Calculated properties

## monoclinic ThSe3 (P2_1/m, no. 11)
r2SCAN with spin–orbit coupling results
remark: The undoped crystal's own electrons and holes change the coefficient by 10 μV/K or more up to 10¹⁸ per cm³ at 900 K, and the second set's often at heavier doping and lower temperature too. Those values hang on the gap, and on giving electrons and holes the same relaxation time. r2SCAN usually makes a gap too narrow. HSE06 gives these bands a gap of 2.04 eV
intrinsic Seebeck coefficient at 900 K: -702 uV/K

## tetragonal Ba2ZrTiN4 (P4mm, no. 99)
HSE06 with spin–orbit coupling results
intrinsic Seebeck coefficient at 900 K: -446 uV/K

## trigonal Li3PrSb2 (P-3m1, no. 164)
hybrid DFT (HSE06) results
thermoelectric power of the undoped crystal parallel to the a axis at 300 K: -217 uV/K
thermoelectric power of the undoped crystal parallel to the a axis at 600 K: -167 uV/K
thermoelectric power of the undoped crystal parallel to the a axis at 900 K: -126 uV/K
Sc (undoped, 300 K): 155 uV/K
Sc (undoped, 600 K): 126 uV/K
Sc (undoped, 900 K): 118 uV/K

## orthorhombic Bi2MoO6 (Cmce, no. 64)
r2SCAN with spin–orbit coupling results
remark: The undoped crystal's own electrons and holes change the coefficient by 10 μV/K or more up to 10¹⁹ per cm³ at 600 K and up to 10²⁰ at 900 K, and the second set's often at heavier doping and lower temperature too. Those values, of which some even have their sign reversed, hang on the gap, and on giving electrons and holes the same relaxation time. r2SCAN usually makes a gap too narrow
intrinsic Seebeck coefficient at 300 K: -558 uV/K
intrinsic Seebeck coefficient at 600 K: -298 uV/K
intrinsic Seebeck coefficient at 900 K: -205 uV/K

## monoclinic AgAuTe (C2/m, no. 12)
HSE06 with spin–orbit coupling results
intrinsic thermopower along the third most conductive direction at 300 K: 2 uV/K
intrinsic thermopower along the third most conductive direction at 600 K: 4 uV/K
intrinsic thermopower along the third most conductive direction at 900 K: 4 uV/K

## monoclinic CdSnAsP (Cc, no. 9)
HSE06 with spin–orbit coupling results
intrinsic thermopower along the most conductive direction at 600 K: -420 uV/K
intrinsic thermopower along the most conductive direction at 900 K: -274 uV/K
thermoelectric power of the undoped crystal along its second-best conducting axis at 600 K: -484 uV/K
thermoelectric power of the undoped crystal along its second-best conducting axis at 900 K: -308 uV/K
intrinsic thermopower along the third most conductive direction at 600 K: -464 uV/K
intrinsic thermopower along the third most conductive direction at 900 K: -295 uV/K

## rock-salt CdS
r2SCAN with spin–orbit coupling results
remark: The undoped crystal's own electrons and holes change the coefficient by 10 μV/K or more up to 10¹⁸ per cm³ at 600 K and up to 10¹⁹ at 900 K, and the second set's often at heavier doping and lower temperature too. Those values, of which some even have their sign reversed, hang on the gap, and on giving electrons and holes the same relaxation time. r2SCAN usually makes a gap too narrow. HSE06 gives these bands a gap of 1.23 eV
intrinsic Seebeck coefficient at 600 K: -162 uV/K
intrinsic Seebeck coefficient at 900 K: -96 uV/K

## orthorhombic Ag2S (P2_12_12_1, no. 19)
r2SCAN with spin–orbit coupling results
remark: The undoped crystal's own electrons and holes change the coefficient by 10 μV/K or more up to 10²⁰ per cm³ at 300 K, up to 10²⁰ at 600 K and up to 10²⁰ at 900 K, and the second set's often at heavier doping and lower temperature too. Those values, of which some even have their sign reversed, hang on the overlap, and on giving electrons and holes the same relaxation time. r2SCAN can close a real gap. HSE06 gives these bands a gap of 0.11 eV
intrinsic Seebeck coefficient at 300 K: -57 uV/K
intrinsic Seebeck coefficient at 600 K: -54 uV/K
intrinsic Seebeck coefficient at 900 K: -52 uV/K

## tetragonal ordered CdTe0.5Se0.5 (I-42d, no. 122)
r2SCAN with spin–orbit coupling results
remark: The undoped crystal's own electrons and holes change the coefficient by 10 μV/K or more up to 10¹⁸ per cm³ at 900 K, and the second set's often at heavier doping and lower temperature too. Those values hang on the gap, and on giving electrons and holes the same relaxation time. r2SCAN usually makes a gap too narrow. HSE06 gives these bands a gap of 1.27 eV
intrinsic Seebeck coefficient at 600 K: -574 uV/K
intrinsic Seebeck coefficient at 900 K: -381 uV/K

## monoclinic BiInS (C2/m, no. 12)
HSE06 with spin–orbit coupling results
intrinsic thermopower along the most conductive direction at 300 K: 151 uV/K
intrinsic thermopower along the most conductive direction at 600 K: 126 uV/K
intrinsic thermopower along the most conductive direction at 900 K: 116 uV/K
thermoelectric power of the undoped crystal along its second-best conducting axis at 300 K: -360 uV/K
thermoelectric power of the undoped crystal along its second-best conducting axis at 600 K: -270 uV/K
thermoelectric power of the undoped crystal along its second-best conducting axis at 900 K: -237 uV/K

## orthorhombic SrCu2SiSe4 (I222, no. 23)
r2SCAN with spin–orbit coupling results
remark: The undoped crystal's own electrons and holes change the coefficient by 10 μV/K or more up to 10¹⁸ per cm³ at 900 K, and the second set's often at heavier doping and lower temperature too. Those values hang on the gap, and on giving electrons and holes the same relaxation time. r2SCAN usually makes a gap too narrow. HSE06 gives these bands a gap of 1.31 eV
intrinsic Seebeck coefficient at 300 K: -60 uV/K
intrinsic Seebeck coefficient at 600 K: -40 uV/K
intrinsic Seebeck coefficient at 900 K: -36 uV/K

## tetragonal Ba2ZnN2 (I4/mmm, no. 139)
HSE06 with spin–orbit coupling results
thermoelectric power of the undoped crystal parallel to the a axis at 900 K: 143 uV/K
Sc (undoped, 600 K): -943 uV/K
Sc (undoped, 900 K): -705 uV/K